Simulation summary

AuPdBa2P2 (P-6m2) was studied in r2SCAN+rVV10, where its n(Ba 5p) per atom summed over filled states equals 6.0, its DOS-weighted average of E − EF over occupied Ba 5p states equals -13.27 eV, its n(Pd 4d) per atom summed over filled states equals 9.4, its DOS-weighted average of E − EF over occupied Pd 4d states equals -2.86 eV, its n(Au 5d) per atom summed over filled states equals 9.6 and its DOS-weighted average of E − EF over occupied Au 5d states equals -4.92 eV.

Ba2ZnTeS5 (Cmc21) was studied in r2SCAN+rVV10, where its n(Ba 5p) per atom summed over filled states equals 6.0, its occupied Ba 5p band center relative to the valence band maximum equals -11.98 eV, its n(Zn 3d) per atom summed over filled states equals 10, its occupied Zn 3d band center relative to the valence band maximum equals -5.89 eV, its n(Te 5s) per atom summed over filled states equals 1.9 and its occupied Te 5s band center relative to the valence band maximum equals -11.24 eV.

Ag2CdSiO4 (I-4) was studied in DFT-r2SCAN, where its n(O 2p) per atom summed over filled states equals 5.2 and its occupied O 2p band center relative to the valence band maximum equals -3.75 eV.

Within DFT-r2SCAN, Pa3P4 (I-43d) is found to have a n(Pa 6d) per atom summed over filled states of 3.0, a n(Pa 5f) per atom summed over filled states of 1.7, a DOS-weighted average of E − EF over occupied Pa 5f states of -1.51 eV, a n(P 3p) per atom summed over filled states of 3.3 and a DOS-weighted average of E − EF over occupied P 3p states of -3.22 eV.

Rb5TaS4F2 (Amm2) was studied in r2SCAN+rVV10, where its n(Rb 4p) per atom summed over filled states equals 6.0, its occupied Rb 4p band center relative to the valence band maximum equals -9.81 eV, its n(Ta 5d) per atom summed over filled states equals 3.6, its occupied Ta 5d band center relative to the valence band maximum equals -2.19 eV, its n(S 3p) per atom summed over filled states equals 4.9 and its occupied S 3p band center relative to the valence band maximum equals -1.22 eV.

Within DFT-r2SCAN, Sn4Zn4Sr3 (Immm) is found to have a n(Zn 3d) per atom summed over filled states of 10, a DOS-weighted average of E − EF over occupied Zn 3d states of -7.76 eV, a n(Sn 5s) per atom summed over filled states of 1.7, a DOS-weighted average of E − EF over occupied Sn 5s states of -7.74 eV, a n(Sn 5p) per atom summed over filled states of 4.0 and a DOS-weighted average of E − EF over occupied Sn 5p states of -2.48 eV.

Within DFT-r2SCAN, RbHgZnF6 (C2/m) is found to have a n(Rb 4p) per atom summed over filled states of 6.0, a DOS-weighted average of E − EF over occupied Rb 4p states of -8.34 eV, a n(Hg 5d) per atom summed over filled states of 9.7, a DOS-weighted average of E − EF over occupied Hg 5d states of -4.69 eV, a n(Zn 3d) per atom summed over filled states of 9.8 and a DOS-weighted average of E − EF over occupied Zn 3d states of -3.85 eV.

Within DFT-r2SCAN, PbZnS2O8 (R-3) is found to have a n(Pb 6s) per atom summed over filled states of 2.0, an occupied Pb 6s band center relative to the valence band maximum of -5.18 eV, a n(Pb 6p) per atom summed over filled states of 0.8, an occupied Pb 6p band center relative to the valence band maximum of -3.59 eV, a n(Zn 3d) per atom summed over filled states of 10 and an occupied Zn 3d band center relative to the valence band maximum of -3.64 eV.

MnRb3O4 (C2) was studied in r2SCAN+U, where its n(Rb 4p) per atom summed over filled states equals 5.9, its occupied Rb 4p band center relative to the valence band maximum equals -10.72 eV, its n(Mn 3d) per atom summed over filled states equals 4.8, its occupied Mn 3d band center relative to the valence band maximum equals -4.21 eV, its n(O 2p) per atom summed over filled states equals 5.0 and its occupied O 2p band center relative to the valence band maximum equals -2.68 eV.

Within DFT-r2SCAN, BaAu3Al2 (Cmcm) is found to have a n(Ba 5p) per atom summed over filled states of 6.0, a DOS-weighted average of E − EF over occupied Ba 5p states of -13.97 eV, a n(Au 5d) per atom summed over filled states of 9.7, a DOS-weighted average of E − EF over occupied Au 5d states of -5.11 eV, a n(Al 3p) per atom summed over filled states of 2.6 and a DOS-weighted average of E − EF over occupied Al 3p states of -3.62 eV.

Within DFT-r2SCAN, Au6Cu2Pd (C2/m) is found to have a n(Pd 4d) per atom summed over filled states of 9.5, a DOS-weighted average of E − EF over occupied Pd 4d states of -2.23 eV, a n(Cu 3d) per atom summed over filled states of 9.8, a DOS-weighted average of E − EF over occupied Cu 3d states of -2.41 eV, a n(Au 5d) per atom summed over filled states of 9.8 and a DOS-weighted average of E − EF over occupied Au 5d states of -4.44 eV.

AmCm3Zr4O14 (R-3m) was studied in DFT-r2SCAN, where its n(Am 6d) per atom summed over filled states equals 1.1, its occupied Am 6d band center relative to the valence band maximum equals -4.49 eV, its n(Am 5f) per atom summed over filled states equals 6.3, its occupied Am 5f band center relative to the valence band maximum equals -0.65 eV, its Cm 6d orbital occupancy per atom equals 1.1 and its occupied Cm 6d band center relative to the VBM equals -4.43 eV.

Y(TeO3)Cl (Pnma) was studied in DFT-r2SCAN, where its n(Cl 3p) per atom summed over filled states equals 5.6, its occupied Cl 3p band center relative to the valence band maximum equals -1.28 eV, its n(O 2p) per atom summed over filled states equals 5.0 and its occupied O 2p band center relative to the valence band maximum equals -2.06 eV.

Cr6MgGe6 (Amm2) was studied in DFT-r2SCAN, where its n(Cr 3d) per atom summed over filled states equals 5.1, its DOS-weighted average of E − EF over occupied Cr 3d states equals -2.24 eV, its n(Ge 4s) per atom summed over filled states equals 1.4, its DOS-weighted average of E − EF over occupied Ge 4s states equals -8.88 eV, its n(Ge 4p) per atom summed over filled states equals 3.0 and its DOS-weighted average of E − EF over occupied Ge 4p states equals -3.37 eV.

Within DFT-r2SCAN, LaPt2Al5 (Immm) is found to have a n(Al 3p) per atom summed over filled states of 2.1 and a DOS-weighted average of E − EF over occupied Al 3p states of -3.81 eV.

SnGa3In12 (Pmmm) was studied in DFT-r2SCAN, where its n(In 5s) per atom summed over filled states equals 1.3, its DOS-weighted average of E − EF over occupied In 5s states equals -4.54 eV, its n(In 5p) per atom summed over filled states equals 1.7, its DOS-weighted average of E − EF over occupied In 5p states equals -3.81 eV, its n(Ga 4s) per atom summed over filled states equals 1.4 and its DOS-weighted average of E − EF over occupied Ga 4s states equals -4.94 eV.

Pt2Fe (Immm) was studied in DFT-r2SCAN, where its n(Fe 3d) per atom summed over filled states equals 6.4, its DOS-weighted average of E − EF over occupied Fe 3d states equals -3.59 eV, its n(Pt 5d) per atom summed over filled states equals 9.0 and its DOS-weighted average of E − EF over occupied Pt 5d states equals -3.44 eV.

NaTlCl4 (I41/a) was studied in r2SCAN+rVV10, where its n(Tl 6s) per atom summed over filled states equals 1.0, its occupied Tl 6s band center relative to the valence band maximum equals -5.70 eV, its n(Tl 6p) per atom summed over filled states equals 1.3, its n(Cl 3p) per atom summed over filled states equals 5.5 and its occupied Cl 3p band center relative to the valence band maximum equals -1.14 eV.

Ga2MnZr2 (P4/mbm) was studied in DFT-r2SCAN, where its n(Zr 4d) per atom summed over filled states equals 3.1, its DOS-weighted average of E − EF over occupied Zr 4d states equals -1.84 eV, its n(Mn 3d) per atom summed over filled states equals 5.4, its DOS-weighted average of E − EF over occupied Mn 3d states equals -3.15 eV, its n(Ga 4s) per atom summed over filled states equals 1.1 and its DOS-weighted average of E − EF over occupied Ga 4s states equals -6.87 eV.

SnNi2Ba (R-3m) was studied in DFT-r2SCAN, where its n(Ba 5p) per atom summed over filled states equals 6.0, its DOS-weighted average of E − EF over occupied Ba 5p states equals -13.95 eV, its n(Ni 3d) per atom summed over filled states equals 9.0, its DOS-weighted average of E − EF over occupied Ni 3d states equals -1.60 eV, its n(Sn 5s) per atom summed over filled states equals 1.5 and its DOS-weighted average of E − EF over occupied Sn 5s states equals -8.09 eV.

EuGe2I6 (C2/m) was studied in r2SCAN+rVV10, where its n(Eu 5d) per atom summed over filled states equals 1.4, its n(Eu 4f) per atom summed over filled states equals 7.0, its occupied Eu 4f band center relative to the valence band maximum equals -0.12 eV, its n(Ge 4s) per atom summed over filled states equals 2.0, its occupied Ge 4s band center relative to the valence band maximum equals -8.39 eV and its n(Ge 4p) per atom summed over filled states equals 1.8.

Pb3BaI8 (R-3m) was studied in r2SCAN+rVV10, where its n(Ba 5p) per atom summed over filled states equals 6.0, its occupied Ba 5p band center relative to the valence band maximum equals -12.30 eV, its n(Pb 6s) per atom summed over filled states equals 2.0, its occupied Pb 6s band center relative to the valence band maximum equals -6.78 eV, its n(Pb 6p) per atom summed over filled states equals 1.6 and its n(I 5p) per atom summed over filled states equals 5.4.

Zr5As3S (P63/mcm) was studied in DFT-r2SCAN, where its n(S 3p) per atom summed over filled states equals 4.4 and its DOS-weighted average of E − EF over occupied S 3p states equals -5.87 eV.

Within DFT-r2SCAN, AuRhZrSc (P4mm) is found to have a n(Sc 3d) per atom summed over filled states of 1.8, a DOS-weighted average of E − EF over occupied Sc 3d states of -2.55 eV, a n(Zr 4d) per atom summed over filled states of 3.0, a DOS-weighted average of E − EF over occupied Zr 4d states of -2.33 eV, a n(Rh 4d) per atom summed over filled states of 8.3 and a DOS-weighted average of E − EF over occupied Rh 4d states of -3.04 eV.

Within r2SCAN+rVV10, Ag2SrNa2Sb2 (R-3m) is found to have a n(Ag 4d) per atom summed over filled states of 9.9, an occupied Ag 4d band center relative to the valence band maximum of -5.18 eV, a n(Sb 5s) per atom summed over filled states of 1.7, an occupied Sb 5s band center relative to the valence band maximum of -9.68 eV, a n(Sb 5p) per atom summed over filled states of 4.6 and an occupied Sb 5p band center relative to the valence band maximum of -2.52 eV.

Within DFT-r2SCAN, CmO(OH) (P21/m) is found to have a n(H 1s) per atom summed over filled states of 0.3 and an occupied H 1s band center relative to the valence band maximum of -6.53 eV.

Within DFT-r2SCAN, Al3Ir2Hf (Pmc21) is found to have a n(Hf 5d) per atom summed over filled states of 3.0, a DOS-weighted average of E − EF over occupied Hf 5d states of -3.12 eV, a n(Ir 5d) per atom summed over filled states of 8.1, a DOS-weighted average of E − EF over occupied Ir 5d states of -3.51 eV, a n(Al 3p) per atom summed over filled states of 2.2 and a DOS-weighted average of E − EF over occupied Al 3p states of -4.20 eV.

Within DFT-r2SCAN, RuBiSrO6 (P-31c) is found to have a n(Bi 6s) per atom summed over filled states of 1.1, an occupied Bi 6s band center relative to the valence band maximum of -9.02 eV, a n(Bi 6p) per atom summed over filled states of 1.1, an occupied Bi 6p band center relative to the valence band maximum of -4.45 eV, a n(Ru 4d) per atom summed over filled states of 5.5 and an occupied Ru 4d band center relative to the valence band maximum of -4.09 eV.

Within DFT-r2SCAN, Al8Fe4Dy (I4/mmm) is found to have a n(Dy 5d) per atom summed over filled states of 2.5, a DOS-weighted average of E − EF over occupied Dy 5d states of -2.60 eV, a n(Fe 3d) per atom summed over filled states of 6.9, a DOS-weighted average of E − EF over occupied Fe 3d states of -2.28 eV, a n(Al 3p) per atom summed over filled states of 2.3 and a DOS-weighted average of E − EF over occupied Al 3p states of -3.82 eV.

Within DFT-r2SCAN, La2NiRhGe4 (Amm2) is found to have a n(La 5d) per atom summed over filled states of 2.2, a DOS-weighted average of E − EF over occupied La 5d states of -2.60 eV, a n(La 4f) per atom summed over filled states of 0.2, a DOS-weighted average of E − EF over occupied La 4f states of -1.76 eV, a n(Ni 3d) per atom summed over filled states of 8.8 and a DOS-weighted average of E − EF over occupied Ni 3d states of -2.13 eV.

C4H17B11 (P21/m) was studied in r2SCAN+rVV10, where its n(C 2p) per atom summed over filled states equals 3.2, its occupied C 2p band center relative to the valence band maximum equals -4.63 eV, its n(H 1s) per atom summed over filled states equals 0.8, its occupied H 1s band center relative to the valence band maximum equals -2.97 eV, its n(B 2p) per atom summed over filled states equals 2.4 and its occupied B 2p band center relative to the valence band maximum equals -2.99 eV.

tantalum trisulfide (P21/m) was studied in r2SCAN+rVV10, where its n(Ta 5d) per atom summed over filled states equals 3.7, its n(S 3p) per atom summed over filled states equals 4.3 and its DOS-weighted average of E − EF over occupied S 3p states equals -4.52 eV.